Formula & Space group & Functional & Remark & Electron effective mass m* [m_0] \\
\hline
Al2AgKS4 & I-42m & DFT-r2SCAN & - & 0.30 \\
LiAsSeS & Pm & DFT-r2SCAN & - & 0.14 \\
Sr2B2O5 & Immm & DFT-r2SCAN & - & 0.58 \\
AlIn2ScN4 & Amm2 & DFT (LDA) & - & 0.20 \\
LuKS2 & R-3m & DFT-r2SCAN & - & 0.54 \\
FeBa2S3 & Pnma & r2SCAN+rVV10 & - & 15.00 \\
AgKF3 & Pnma & DFT-r2SCAN & - & 1.00 \\
PtSnSSe3 & Pm & LAK & doubtful & 0.41 \\
GaAlIn4Te2Se4 & Cm & rev-vdW-DF2 & doubtful: the gap is so narrow that the bands may be inverted & 0.07 \\
C4H8CdCl2N8 & P21/c & r2SCAN+rVV10 & - & 0.97 \\
ZnHgO2 & R-3m & DFT-PBEsol & - & 0.33 \\
Zn3Pb3S2Se4 & Cm & mBJ & - & 0.62 \\
NbTa3Li4O12 & R3 & DFT-r2SCAN & - & 2.20 \\
CsTlNaYCl6 & F-43m & DFT-PBEsol & - & 0.59 \\
SrBaSe2O8 & P-3m1 & DFT-PBEsol & - & 0.54 \\
AuK5I4 & I4/mmm & DFT-PBEsol & - & 0.64 \\